Simulation summary

- Sc2MgNb (Cmmm): r2SCAN n(Sc 3d) per atom summed over filled states 1.9, band center ε_3d − EF of occupied Sc states -1.14 eV, n(Nb 4d) per atom summed over filled states 4.4, band center ε_4d − EF of occupied Nb states -1.40 eV
- Ba5I2O12 (Pnma): r2SCAN electron effective mass along [010] 0.65 m_0, effective electron mass in the a direction 0.90 m_0, conduction-band effective mass along c 0.94 m_0
- InGaZnO4 (P2/m), Sn on In's site next to a vacancy of Ga, an ordered alloy: HSE06 double acceptor level (-/2-) above Ev 1.30 eV, double acceptor level (-/2-) below Ec 1.68 eV
- CrBiCa2O6 (P21/m): r2SCAN+U square root of the per-axis mean-square displacement (MSD) of Ca at 298 K 0.084 Å, square root of the per-axis mean-square displacement (MSD) of Bi at 298 K 0.055 Å, square root of the per-axis mean-square displacement (MSD) of Cr at 298 K 0.061 Å, square root of the per-axis mean-square displacement (MSD) of O at 298 K 0.086 Å
- FeYB2 (Pnma): r2SCAN DOS at EF 0.27 per eV per atom
- Na10O3Cl4 (I4/mmm): r2SCAN energy separation ΔE to the next valence band 0.00 eV
- Sc6GeAs3S2 (C2/m): r2SCAN shear modulus 61.3 GPa, Young's modulus 150 GPa, Poisson coefficient 0.23, ρ 4.43 g/cc, bulk modulus (K) 92.0 GPa, Ranganathan–Ostoja-Starzewski anisotropy index 0.39
- Pd8Ga2P (C2/m): r2SCAN Drude plasma frequency 3.48 eV, rms Fermi velocity ⟨v_F²⟩^(1/2) 4.80 ×10⁵ m/s, product of resistivity and mean free path 21.2 ×10⁻¹⁶ Ω m², minimum plasma energy ħω_p 2.77 eV, Drude plasma energy (maximum over directions) 4.36 eV, product of bulk resistivity and mean free path (ρ0λ) along the optimal axis 14.2 ×10⁻¹⁶ Ω m²
- Cu4Yb3Ge4 (Immm): r2SCAN shortest Cu–Ge bond length 2.47 Å, shortest Yb–Ge bond length 2.94 Å
- NbO5P (P4/nmm): HSE06 ε(0) 10.0
- ZnAgPO4 (P21), Zn on the Ag site (Zn_Ag), 2a position, fractional coordinates 0.04, 0, -0.0, equilibrated with the crystal's decomposition phases: r2SCAN with HSE06 band edges (remark: further charges may be stable) midgap formation energy 0.95 eV
- monoclinic MnCuO2: LAK ΔHf -1.63 eV per atom
- RaSrYNbO6 (C2/c): r2SCAN energy above the convex hull 29 meV per atom, atomization energy per atom 6.42 eV per atom, ρ 6.58 g/cc, E_form (SOC) -3.331 eV per atom
- NaRhZrO4 (Imma), N on O's site, site 8h at 0 0.05 0.25: HSE06 donor level (+/0) above Ev 0.18 eV, donor ionization energy (+/0) 2.90 eV, acceptor ionization energy (0/-) 1.63 eV, acceptor level (0/-) below Ec 1.45 eV
- AgPd12Hf3 (P4/mmm): r2SCAN interband ε2 at 3 eV 18, interband ε2 at 5 eV 7.8
- monoclinic CsHSO4: r2SCAN vibrational free energy at 50 K 113 meV per atom, vibrational free energy at 100 K 109 meV per atom, vibrational free energy at 200 K 94 meV per atom, vibrational free energy at 298 K 73 meV per atom, vibrational free energy at 600 K -22 meV per atom, vibrational free energy at 1000 K -195 meV per atom
- Tl2TeBr6 (P4/mnc): r2SCAN+rVV10 (remark: has imaginary modes) frequency of the most unstable phonon mode -15 cm^-1, phonon cutoff frequency 217 cm^-1, ωLO,max at Γ 217 cm^-1
- InRuNiZr (F-43m): r2SCAN perceptual lightness L* 76, CIE 1976 a* coordinate -4, CIE 1976 b* coordinate 3, metric chroma C*ab 5
- Pm-3n Nb3Au(100) on Fm-3m MgS(100): r2SCAN+rVV10 with HSE06 band edges (remark: this method failed a lab check: a barrier's change between two metals on one substrate) n-type barrier height 0.567 eV, p-type barrier height 3.27 eV
- interface of Al0.3125In0.6875P with Ga0.3125In0.6875P, pseudomorphic on Ga0.3125In0.6875P(001): HSE06 + SOC conduction-band edge of Ga0.3125In0.6875P above that of Al0.3125In0.6875P -0.337 eV, valence-band edge of Al0.3125In0.6875P above that of Ga0.3125In0.6875P -0.135 eV, calculated bandgap of Al0.3125In0.6875P 2.104 eV, calculated bandgap of Ga0.3125In0.6875P 1.632 eV
- SnAuLa (F-43m), 197Au Mössbauer spectrum: r2SCAN Au Mössbauer ΔEQ 0.00 mm/s
- Co4SnS8 (F-43m): r2SCAN average phonon frequency of the Co atoms 246 cm^-1, average phonon frequency of the Sn atoms 151 cm^-1, average phonon frequency of the S atoms 285 cm^-1
- AgCuPO4 (I-4): r2SCAN splitting between the top valence band and the next same-spin band 0.00 eV
- MgB2C6 (P21/c), element: C: r2SCAN, with a core hole mean C 1s BE (with core hole) 283.15 eV, largest C 1s core-level shift between any two sites 1.69 eV